Formula	Symmetry	System	Functional	Remark	Result
Al1 Ba1 Ga1 O4	C2	-	DFT (r2SCAN)	-	largest Pockels coefficient 2.83 pm/V; largest n3r 14.7 pm/V; largest n3r over the permittivity along the field 1.50 pm/V
Al1 C1 La1	Cmcm	-	rMS-RPBEl	-	density of states within about 0.2 eV of the Fermi level 0.182 states/eV per atom
O5 Sr2 W1	Cmcm	-	DFT (r2SCAN)	-	nearest neighbours (W–O) 1.85 Å; nearest neighbours (Sr–O) 2.37 Å
Ba1 Cu1 P1 S4	I$\bar{4}$	-	r2SCAN and r2SCAN+rVV10	-	refractive indices for light polarised (across c) 2.358; refractive indices for light polarised (along c) 2.165
ZnTa2O6	P321	at 300 K	DFT (r2SCAN)	-	cubic forces at classical thermal displacements percent of harmonic 15; four phonon percent of heat carrying phonons scattering 6; tunnelling percent of conductivity 15
Lu1 O8 Sc1 V2	I$\bar{4}$	-	DFT (PBEsol)	doubtful	hole mass (harmonic mean over directions) 1.876 m_e
Ba1 Li2 Mg1 O8 P2	P$\bar{3}$	-	DFT (r2SCAN)	-	nearest neighbours (P–O) 1.54 Å; nearest neighbours (Li–O) 1.97 Å; nearest neighbours (Mg–O) 2.11 Å; nearest neighbours (Ba–O) 2.82 Å
Cu1 Hf1 Pt2	-	(100) surface slab, t$_{film}$ ≈ 8 Å, surface ∥ parent {110}_tet, Ag replacing the outermost Cu	MS-B86bl	-	work function 4.5 eV
F3 In1 V1	Pm$\bar{3}$m	-	r2SCAN+rVV10	-	mean electron effective mass 0.41 m_e
Mg3Ir2Cu	C2/m	Au substituting for Ir, 1 in 8	vdW-DF-cx	doubtful: it includes the strain energy of another functional's geometry	substitution energy -0.5 eV
LaMg3	Fm-3m	(100) surface, ending in 2 Mg over LaMg	DFT (r2SCAN)	-	work function 3.4 eV
Ca1 F6 Mo1 Na1	P$\bar{3}$1c	-	r2SCAN+U	-	energy above hull 49 meV/atom; density 3.48 g/cm³
KTe3O6F	R-3	at 300 K	DFT (r2SCAN)	-	median free path (heat carriers) 5.3 nm; median speed (heat carriers) 1.5 km/s; median lifetime (heat carriers) 3.4 ps
Ag4 Al7	C2/m	-	DFT (r2SCAN)	metallic, and in good metals electrons carry most of the heat	bulk over shear modulus 2.37; longitudinal sound speed 5.22 km/s; transverse sound speed 2.71 km/s; mean sound speed 3.04 km/s; Debye temperature 356 K; minimum lattice thermal conductivity 0.92 W/(m K)
C$_{13}$H$_{19}$NO$_7$	P2$_1$	-	r2SCAN+rVV10	-	energy above hull 214 meV/atom; cohesive energy 4.63 eV/atom; density 1.51 g/cm³
Mo1 Nb1 Ta1 W1	F$\bar{4}$3m	-	SevenNet-l3i5 (machine-learned potential)	-	formation energy -0.1 eV/atom
Cs2KMnF6	I4/mmm	-	r2SCAN+U	-	mean phonon frequency (Cs) 62 cm-1; mean phonon frequency (K) 157 cm-1; mean phonon frequency (Mn) 303 cm-1; mean phonon frequency (F) 237 cm-1
Sb4 Ta5	I4/m	-	DFT (r2SCAN)	-	field gradient Vzz (Sb) -14.6 ×10²¹ V/m²; field gradient's asymmetry (Sb) 0.52; quadrupole coupling size (Sb) 191 MHz; highest NQR line (Sb) 54.8 MHz
C$_{13}$H$_{13}$BrN$_2$O$_4$	P$\bar{1}$	-	r2SCAN+rVV10	-	electron density of states mass 13 m_e; effective density of conduction states at 300 K 1.2e+21 per cm³; distance to the next conduction band 0.16 eV; hole mass 20 m_e; hole density of states mass 13 m_e; effective density of valence states at 300 K 1.2e+21 per cm³
strontium acetylide (SrC$_2$)	C2/m	-	hybrid DFT (HSE06)	-	calculated band gap 3.7 eV
o-hafnium(IV) oxide	Pca2$_1$	iridium atom occupying a hafnium lattice site	r2SCAN with HSE06 band edges	further charges may be stable	emission width at 300 K (electron capture at charge 0) 0.63 eV
Al1 B2 Fe2	Cmmm	-	DFT (r2SCAN)	-	states at the Fermi level 0.13 per eV per atom
Ag2 Hg1 Pb1 Te4	I$\bar{4}$2m	-	DFT-LDA	-	density of states within about 0.2 eV of the Fermi level 0.293 states/eV per atom
melt-quenched amorphous Al$_{0.61}$Si$_{0.39}$O$_{1.695}$	-	-	DFT (r2SCAN)	a learned potential made the glass	formation energy -3.021 eV/atom
CaMg2BiN	P4/mmm	-	DFT (r2SCAN)	-	bulk over shear modulus 1.25; longitudinal sound speed 5.23 km/s; transverse sound speed 3.26 km/s; mean sound speed 3.59 km/s; Debye temperature 400 K; minimum lattice thermal conductivity 0.91 W/(m K)
Cs2 Hg1 Te6 U2	C2/m	-	r2SCAN+rVV10	-	magnetisation 0.098 T
GaGeO3	C2/c	(100) surface	DFT (r2SCAN)	-	surface energy 0.3 J/m2
PtAuZn2	I4/mmm	-	DFT (r2SCAN)	-	wavelength (dip in reflectance) 420 nm; reflectance (dip in reflectance) 43 %
KTiO(AsO4)	Pna21	-	BLYP	-	formation energy -2.2 eV/atom
B6 Ba7 Nb1 O18	R$\bar{3}$	-	DFT (r2SCAN)	-	magnetisation 0.024 T
Cu1 Ni1 Sc2(211) slab	Fm$\bar{3}$m	ISPIN = 1	r2SCAN+rVV10	-	work function 3.4 eV
Be2Sn2As3P	C2	C on As's site, site 4c at 0.25 0.74 0.7, in the growth that favours it most	r2SCAN with HSE06 band edges	-	formation energy with Fermi level at valence band top (charge 0) 2.83 eV; formation energy with Fermi level at valence band top (charge -1) 2.86 eV